{"formula": "V5WAl2", "sg": "Pbam", "xc": "r2SCAN", "N(EF) with SOC [per eV per atom]": 0.73, "E_coh (SOC) [eV/atom]": 4.90}
{"formula": "cadmium germanium nitride", "sg": "#122", "xc": "r2SCAN", "volume [Å³ per atom]": 13.1}
{"formula": "Mg₃HgS₄", "sg": "#65", "xc": "WC", "remark": "doubtful: the gap is so narrow that the bands may be inverted", "harmonic average of the effective mass of holes over crystal directions [m_e]": 0.458}
{"formula": "Zr₄Ir₂Co", "sg": "#166", "case": "(0001)-plane biaxial strain: +1%", "xc": "PBEsol", "perpendicular strain ε⊥ along the (0001) normal [%]": -1.294}
{"formula": "DyFe₂Si₂", "sg": "#139", "xc": "r2SCAN", "product of resistivity and electron mean free path along the least favourable axis [×10⁻¹⁶ Ω m²]": 26.1, "spin polarization P of the electric current [%]": 87}
{"formula": "Fe₂HfAl", "sg": "#123", "xc": "r²SCAN + SOC", "Fe orbital moment for magnetization along the c axis [μB]": 0.069, "μ_orb of Fe (spins ∥ a) [μB]": 0.039}
{"formula": "LaMn₄Al₈", "sg": "#139", "xc": "r2SCAN", "1D u_rms(La) at 298 K [angstrom]": 0.070, "1D u_rms(Mn) at 298 K [angstrom]": 0.069, "1D u_rms(Al) at 298 K [angstrom]": 0.081}
{"formula": "NiPdSn₈", "sg": "#21", "xc": "PET-OMat-S (machine-learned potential)", "lowest optical phonon frequency at Γ (imaginary shown as negative) [1/cm]": 44.40}
{"formula": "V₅Mn₄Ir", "sg": "#123", "case": "193Ir Mössbauer spectroscopy", "xc": "r2SCAN", "Ir isomer shift relative to Ir metal [mm/s]": 1.19}
{"formula": "CaCu₂SiS₄", "sg": "#121", "case": "-0.8% [100] uniaxial strain", "xc": "PBEsol", "calculated band-gap energy [eV]": 1.74}
{"formula": "cubic BaF₂(110) on top of cuprite Cu₂O(110)", "xc": "r²SCAN+rVV10", "shortest interatomic distance across the interface [angstrom]": 2.08}
{"formula": "Cd₂Be₂SSe₃", "sg": "#38", "xc": "PBEsol", "lowest optical phonon frequency at Γ (imaginary shown as negative) [1/cm]": 42.90, "average electronic part of the relative permittivity": 6.764, "isotropically averaged refractive index n(λ → ∞)": 2.601}
{"formula": "I4/mcm Ta2B(001) on Fd-3m SrPd2(100)", "xc": "r²SCAN+rVV10", "ideal work of separation (W_sep) [J/m²]": 3.36, "shortest interatomic distance across the interface [angstrom]": 2.58, "contact potential difference (CPD) [eV]": 1.33}
{"formula": "C₂H₄O", "sg": "#14", "xc": "r²SCAN+rVV10", "calculated Eg^dir [eV]": 6.15}
{"formula": "Hg(NH2)Cl", "sg": "Pmma", "xc": "HSE06", "calculated band-gap energy [eV]": 3.88}
{"formula": "barium tellurate", "sg": "#14", "case": "absolute temperature 300 K", "xc": "r2SCAN", "lattice thermal conductivity κL [W/(m K)]": 2.1, "isotopically pure lattice thermal conductivity [W/(m K)]": 2.1, "lattice thermal conductivity at a crystallite size of 100 nm [W/(m K)]": 1.7, "phonon thermal diffusivity [mm²/s]": 1.1, "ρc_v [MJ/(m³ K)]": 1.87, "heat-capacity-weighted anharmonic phonon linewidth as a percentage of frequency": 1.8}
{"formula": "trigonal HfSe₂(0001)/hexagonal perovskite Ba₅Ta₄O₁₅(0001)", "xc": "r²SCAN+rVV10 with HSE06 band edges", "valence band offset of the film with respect to the substrate [eV]": 0.222, "conduction band offset of the film with respect to the substrate [eV]": -3.13}
{"formula": "tetragonal CuAlSe₂(110) on top of tetragonal AlInP₂(112) [zincblende (110)], lattice match 2", "xc": "r²SCAN+rVV10", "ideal work of adhesion [J/m²]": 1.54, "shortest interatomic distance across the interface [angstrom]": 2.22, "interfacial dipole step Δ_dip [eV]": 0.21}
{"formula": "Pd12P5", "sg": "I4/m", "xc": "r2SCAN", "interband contribution to ε2 at 3 eV": 12, "interband contribution to ε2 at 5 eV": 7.3}
{"formula": "Bi3Te4", "sg": "Cmmm", "xc": "r²SCAN+rVV10", "shear modulus [GPa]": 14.5, "Young's modulus [GPa]": 38.7, "lateral contraction ratio ν": 0.33, "ρ [g/cm3]": 7.56, "inverse volume compressibility [GPa]": 38.2, "universal anisotropy index A^U": 5.6}
{"formula": "KSr₃Hf₂Nb₂O₁₂", "sg": "#115", "case": "temperature: 300", "xc": "PET-OMAD, anharmonic (SCPH), at 300 K, on a structure that the potential relaxed and DFT didn't", "SCPH atomic volume at 300 K using a machine learning interatomic potential [Å³ per atom]": 13.37}
{"formula": "AlB2-type hafnium diboride", "xc": "r2SCAN", "ρ [g/cm3]": 11.20, "energy relative to competing phases [meV atom⁻¹]": -273, "atomization energy per atom [eV/atom]": 7.34, "Fermi-level density of states [per eV per atom]": 0.09, "observed": "density = 11.2 g/cm³ (hexagonal, theoretical density), cohesive energy = 7.24 eV per atom (hexagonal, atomization energy from thermochemical data at 298 K)"}
{"formula": "LuO(NO3)", "sg": "Aem2", "xc": "r²SCAN+rVV10", "m*_DOS,h [m_e]": 4.1, "effective density of states for holes at T = 300 K [per cm³]": 2.1e+20, "energy offset between the first and second valence bands [eV]": 0.10}
{"formula": "SiO2", "sg": "P6222", "case": "-1.6% uniaxial strain along [0001]", "xc": "LDA", "energy relative to the unstrained structure [meV atom⁻¹]": 1.080, "stress along the uniaxial loading direction (positive for tension) [GPa]": -1.485}
{"formula": "LaMgAuP₂", "sg": "#156", "xc": "r²SCAN + SOC", "remark": "The undoped crystal's own electrons and holes change the coefficient by 10 μV/K or more up to 10¹⁸ per cm³ at 600 K and up to 10¹⁹ at 900 K, and the second set's often at heavier doping and lower temperature too. Those values hang on the gap, and on giving electrons and holes the same relaxation time. r2SCAN usually makes a gap too narrow. HSE06 gives these bands a gap of 0.81 eV", "intrinsic Seebeck coefficient along the a axis at 600 K [μV/K]": 87, "intrinsic Seebeck coefficient along the a axis at 900 K [μV/K]": 68, "thermopower S (undoped, c direction, 600 K) [μV/K]": -235, "thermopower S (undoped, c direction, 900 K) [μV/K]": -145}
{"formula": "o-hafnium oxide", "sg": "#29", "case": "Y_Hf–La_Hf complex", "xc": "PBE0", "remark": "the host may rearrange around La_Hf–Y_Hf(+2); the host may rearrange around La_Hf–Y_Hf(+1)", "(+/2+) CTL above the VBM [eV]": 0.80}
{"formula": "NiMgAs", "sg": "#216", "xc": "PBEsol", "C44 [GPa]": 42.18, "νH": 0.319, "polycrystalline longitudinal sound velocity [km/s]": 5.324, "aggregate shear-wave velocity VS [km/s]": 2.743, "elastic Debye temperature θD [K]": 365.8}
{"formula": "Sc₈TiGa₂", "sg": "#12", "xc": "r2SCAN", "first-neighbor distance r(Sc–Ga) [angstrom]": 2.77, "first-neighbor distance r(Sc–Ti) [angstrom]": 2.90}
{"formula": "LiIn(IO₃)₄", "sg": "#2", "xc": "r²SCAN+rVV10", "me* at 11° from [11̄0] [m_e]": 0.99, "me* at 17° from [101] [m_e]": 1.5, "me* at 29° from [111̄] [m_e]": 1.6}
{"formula": "NbRuAs", "sg": "#216", "xc": "AK13", "average electronic part of the relative permittivity": 21.20, "isotropically averaged refractive index n(λ → ∞)": 4.604, "optical anisotropy Δn (ne − no)": 0.000}
{"formula": "Zr₃N₂", "sg": "#166", "case": "-1.2% [11̄00] uniaxial strain", "xc": "PBEsol", "volume [Å³ per atom]": 14.1}
{"formula": "Ir₂PtNi", "sg": "#119", "xc": "rMS-RPBEl", "volume [Å³ per atom]": 13.4}